Simulation summary

Q: What does r2SCAN give for R-Nb₂O₅?
A: The conventional cell volume (14 atoms) is 196.4 Å³.

Q: What does r2SCAN+rVV10 give for SiBAsO₆ (P2₁2₁2₁)?
A: The unit cell volume is 430.2 Å³ and the number of formula units Z is 4.

Task: estimate the PBEsol result for Pb₃C₂Ge (P3m1).
Answer: unit cell volume (Z = 2) 262.5 Å³

Task: estimate the PBEsol result for YNi₂Zn (P6₃/mmc).
Answer: unit cell volume 126.1 Å³ and number of formula units Z 2

Q: What does HSEsol give for Tl₂Ge₂O₇ (P2₁/c)?
A: The volume of the conventional unit cell is 293.3 Å³ and the number of formula units Z is 2.

Task: estimate the PBEsol result for wurtzite MgSe (P63mc).
Answer: unit-cell volume 104.6 Å³, number of atoms in the cell 4 and volume per atom 26.14 Å³

Task: estimate the rev-vdW-DF2 result for Hf₂VS₆ (R3̄).
Answer: volume of the unit cell (hexagonal axes, 27 atoms) 547.1 Å³

Task: estimate the MS-B86bl result for Sc₃PtGa₅ (P6̄2m).
Answer: cell volume V (9 atoms) 157.9 Å³

Task: estimate the r2SCAN result for TaRu₄Al₃ (P4/mmm).
Answer: unit-cell volume 111.1 Å³ and number of atoms in the cell 8

Q: What does PET-OMat-S (machine-learned potential) give for ZrTi₂V₂N₅ (Immm)?
A: The volume of the unit cell is 197.5 Å³ and the number of formula units Z is 2.

Q: What does GFN1-xTB (tight binding) give for PtCo₃Si₄ (R3)?
A: The volume of the conventional unit cell (hexagonal axes) is 301.8 Å³ and the number of atoms in the cell is 24.

Task: estimate the r2SCAN result for ScZr₂N₃ (Immm).
Answer: unit cell volume (12 atoms) 141.7 Å³

Q: What does LDA give for half-Heusler LiAlSn?
A: The cell volume (12 atoms) is 252.0 Å³.

Q: What does r2SCAN+rVV10 give for PoCl (C2/m)?
A: The cell volume V is 489.1 Å³, the number of atoms in the cell is 16 and the volume per atom is 30.57 Å³.

Q: What does r2SCAN give for Al4NP2As (Pm)?
A: The conventional cell volume is 143.6 Å³, the number of atoms in the cell is 8 and the volume per atom is 17.95 Å³.

Task: estimate the r2SCAN result for Ag₂CdGeTe₄ (I4̄2m).
Answer: volume of the unit cell (Z = 2) 516.1 Å³

Task: estimate the SevenNet-l3i5 (machine-learned potential) result for Ba₃CaRh₈In₄ (R3̄m).
Answer: cell volume V (hexagonal axes) 1212 Å³, number of formula units Z 3 and volume per atom 25.24 Å³

Task: estimate the PBE+D3 result for Li2CdGeS4 (Pmn21).
Answer: unit cell volume 330.9 Å³ and number of formula units Z 2

Q: What does r2SCAN give for K₂Pr₂Sb₂O (I4/mmm)?
A: The unit cell volume is 453.9 Å³ and the number of formula units Z is 2.

Q: What does PBE give for Pb₂Sn₂S₃Se (Pm)?
A: The unit cell volume is 219.0 Å³ and the number of formula units Z is 1.

Q: What does PW91 give for cubic perovskite CsCdF₃ (Pm3̄m)?
A: The volume of the unit cell is 93.27 Å³ and the number of formula units Z is 1.

Q: What does r2SCAN+D3(BJ) give for Ta₃Li₂ (I4/mmm)?
A: The conventional cell volume (10 atoms) is 169.8 Å³.

Q: What does r2SCAN+rVV10 give for Y₂CuGe₄ (Amm2)?
A: The volume of the unit cell is 271.3 Å³ and the number of atoms in the cell is 14.

Task: estimate the optB88-vdW result for In3Al2As4Sb (R3m).
Answer: unit cell volume (hexagonal axes, 30 atoms) 858.8 Å³